Simulation summary

At the PET-MAD-S 1.6 (machine-learned potential) level, SnTa3 (Pm-3n) shows a volume of the conventional unit cell (Z = 2) of 147.4 Å³. According to r2SCAN meta-GGA, Ga5In3P5As3 (Pmm2) has a conventional cell volume (16 atoms) of 370.2 Å³. According to DFT (PBEsol), InCu3SrO4 (Ama2) has a unit cell volume (Z = 4) of 476.7 Å³. According to DFT (PBEsol), Al2GaP2Sb (P3m1) has a unit cell volume (Z = 1) of 137.8 Å³ and a volume per atom of 22.96 Å³.